Computed values

Calculations on Mg3PdIn in C2/m with r2SCAN yield a plasma frequency ω_p of 4.92 eV, an rms electron group velocity at E_F of 8.76 ×10⁵ m/s, a resistivity–mean free path product (ρλ) of 19.0 ×10⁻¹⁶ Ω m², a lowest plasma frequency ω_p of 4.09 eV, a largest principal plasma frequency of 5.51 eV and a ρλ along the most favorable axis of 14.6 ×10⁻¹⁶ Ω m².
Calculations on Sr2Mg6In3 in P-62m with r2SCAN yield a plasma frequency ω_p of 3.55 eV, an rms electron group velocity at E_F of 5.10 ×10⁵ m/s, a resistivity–mean free path product (ρλ) of 21.1 ×10⁻¹⁶ Ω m², a lowest plasma frequency ω_p of 2.73 eV, a largest principal plasma frequency of 4.79 eV and a ρλ along the most favorable axis of 12.0 ×10⁻¹⁶ Ω m².